{"compound": "Ca1 Hf2 N4 Zn1", "space_group": "Cm", "method": "r²SCAN", "magnetic moment [μB/formula unit]": 0.00}
{"compound": "Cu1 Gd1 O3", "space_group": "Pnma", "method": "r²SCAN", "magnetic moment per formula unit [μB]": 0.00}
{"compound": "Ca2 Ga1 Si3", "space_group": "Imm2", "method": "r²SCAN", "total magnetic moment [μB/formula unit]": 0.00}
{"compound": "Be3BC", "space_group": "R-3m", "method": "r²SCAN+rVV10", "total magnetic moment per formula unit [μB]": 0.00}
{"compound": "Cd1 Na7 Pb1", "space_group": "F222", "method": "r²SCAN", "total spin moment [μB/formula unit]": 0.00}
{"compound": "CaNi4Cu", "space_group": "F-43m", "method": "r²SCAN", "total spin moment [μB per formula unit]": 1.9}
{"compound": "Ca1 Cu2 F8 Sr1", "space_group": "I422", "method": "PBEsol", "remark": "another spin order may be lower", "magnetic moment [μB/formula unit]": 2.00}
{"compound": "As3 I5 In2 Zn4", "space_group": "Cmm2", "method": "r²SCAN+rVV10", "net magnetic moment [μB per formula unit]": 0.00}
{"compound": "S1 Si1 U1", "space_group": "P4/nmm", "method": "PBEsol", "remark": "other calculations of this phase find no net moment", "total spin moment per formula unit [μB]": 1.66}
{"compound": "Ag1 I4 K3", "space_group": "P-421c", "method": "r²SCAN+rVV10", "total magnetization per formula unit [Bohr magnetons]": 0.00}
{"compound": "alpha-GeTe", "space_group": "R3m", "method": "r²SCAN+rVV10", "total magnetic moment per formula unit [μB]": 0.00}
{"compound": "Ba2 Eu2 O1 Sb2", "space_group": "I4/mmm", "method": "PBE", "magnetic moment per formula unit [μB]": 13.98}